Computed values

Calculations on CuKO4P (space group Cmce) with r²SCAN shifted to the HSE06 gap yield an E_onset (direct absorption, α = 1/μm) of 4.05 eV, a computed energy difference ΔE (absorption onset minus band gap) of 0.07 eV, an E_onset (direct absorption, α = 10/μm) of 4.05 eV, an absorption coefficient at 589 nm from direct transitions of 0.00 per μm and a maximum theoretical PV efficiency for a 0.5-micrometer-thick absorber (direct absorption only) of 0.0 %.

With r²SCAN+rVV10 shifted to the HSE06 gap, we obtain for C6H6N4Ni (space group Pbcn) an E_onset (direct absorption, α = 1/μm) of 4.73 eV, a computed energy difference ΔE (absorption onset minus band gap) of 0.45 eV, an E_onset (direct absorption, α = 10/μm) of 6.51 eV, an absorption coefficient at 589 nm from direct transitions of 0.00 per μm and a maximum theoretical PV efficiency for a 0.5-micrometer-thick absorber (direct absorption only) of 0.0 %.